Sn3O4 (P21/c)
functional: r2SCAN+rVV10
unit cell volume (Z = 2): 226.1 Å³

VMg15 (P-6m2)
functional: r2SCAN
volume of the conventional unit cell (16 atoms): 352.0 Å³
volume per atom: 22.00 Å³

NiV2As (P2_1/m)
functional: r2SCAN
volume of the conventional unit cell (8 atoms): 105.4 Å³
volume per atom: 13.17 Å³

Sn2CuIn (P4/mmm)
functional: LDA
cell volume (4 atoms): 85.22 Å³
volume per atom: 21.30 Å³

CsCl-type LiAg (Pm-3m)
functional: SevenNet-0 (machine-learned potential)
unit-cell volume (2 atoms): 32.29 Å³

Na2H3CO4F (P21/m)
functional: PBEsol
volume of the conventional unit cell (22 atoms): 216.0 Å³

AlTa (I4_1/amd)
functional: PET-OMAD-S (machine-learned potential)
unit cell volume: 131.2 Å³
number of formula units Z: 4
volume per atom: 16.40 Å³

Pd2VMg (P4/mmm)
functional: PBEsol
volume of the unit cell: 58.11 Å³
number of formula units Z: 1
volume per atom: 14.53 Å³